formula; space group; case; theory; result
Cd2BaK2O4; C2/m; -; DFT-r2SCAN; "mean Bader charge (K) 0.82 e; mean Bader charge (Ba) 1.51 e; mean Bader charge (Cd) 1.04 e; mean Bader charge (O) -1.31 e"
Al4Ba3O9; P-1; -; DFT-r2SCAN; volume 15.9 Å³/atom
CuIrZr; Imma; -; DFT-r2SCAN; bulk modulus 204 GPa
TlC4O2F2; P-1; holes; r²SCAN+SOC; "Seebeck coefficient at 600 K (doping 1e+18 per cm³) 782 μV/K; Seebeck coefficient at 600 K (doping 1e+19 per cm³) 584 μV/K; Seebeck coefficient at 600 K (doping 1e+20 per cm³) 386 μV/K; Seebeck coefficient at 600 K (doping 1e+21 per cm³) 194 μV/K"